Task: estimate the r2SCAN result for rhombohedral PbMn6Te7 [R3m].
Answer: largest atomic spin magnetic moment 4.462 μB

Q: What does r2SCAN give for cubic Ho3Ni6Ga2 [Im-3m]?
A: The elastic shear modulus is 59.1 GPa, the modulus of elasticity in tension is 151 GPa, the Poisson coefficient is 0.28, the D_calc is 9.64 g cm⁻³, the bulk modulus B is 114 GPa and the universal anisotropy index A^U is 0.32.